First-principles data

We ran r²SCAN with HSE06 band edges on Ti vacancy in Ti2Pt2SnSi in Pm (site 1b at 0.63 0.5 0.88, in the growth that favours it most) and found that its formation energy (EF = Eg/2) is 2.03 eV.

We ran r2SCAN on Bi4V2O11 in Cm, no. 8 (remark: without LO-TO splitting) and found that its ω_max(Γ) is 954 1/cm.

When Li2TlYBr6 in R3, no. 146 is calculated with r²SCAN+rVV10, the V/N is 29 Å^3/atom.

When Pt2In3 in P-3m1, no. 164 is calculated with r2SCAN, the bulk elastic modulus is 128 GPa.